First-principles data

Hf₃ScP₄ in No. 156 by PBEsol → unit cell volume 141.6 Å³, number of formula units Z 1
CsKAg₂Te₂ in No. 164 by PBEsol+D3(BJ) → unit cell volume 185.1 Å³, number of formula units Z 1
ordered Zr₀.₂₅Hf₀.₇₅O₂ in No. 21 by SevenNet-l3i5+D3(BJ) (machine-learned potential) → unit cell volume (24 atoms) 339.7 Å³
Cu(BrO3)2 in P21 by r2SCAN+U → unit cell volume 256.5 Å³, number of formula units Z 2
SnSb in P4/mmm by RPBE → unit cell volume (6 atoms) 181.8 Å³, volume per atom 30.30 Å³
V₃PdAu in No. 42 by HISS → unit cell volume (Z = 4) 281.8 Å³
AlPO₄ in No. 65 by OFR2 → unit cell volume 97.36 Å³, number of formula units Z 2
LiNbIrAl in No. 216 by optB86b-vdW → unit cell volume (16 atoms) 233.0 Å³
BaZrP₂ in No. 129 by r2SCAN → unit cell volume 230.6 Å³, number of atoms in the cell 8, volume per atom 28.82 Å³
HgMg₂S₃ in No. 8 by GAM → unit cell volume 294.2 Å³, number of formula units Z 2, volume per atom 24.52 Å³
In2GaP2As in Imm2 by WC → unit cell volume (Z = 2) 294.1 Å³
La₄YAu₂Bi in No. 19 by r2SCAN+rVV10 → unit cell volume (Z = 4) 989.4 Å³, volume per atom 30.92 Å³